DFT results

Within r2SCAN meta-GGA, Mg6SnO3 in P-3m1 is found to have a r2SCAN resistivity of a square wire of width 8 nm at 300 K of 18.6 μΩ cm.
orthorhombic Ag₆ZnSn in No. 25 was studied in r2SCAN meta-GGA, where its r2SCAN resistivity of a square wire of width 8 nm at 300 K equals 17.6 μΩ cm.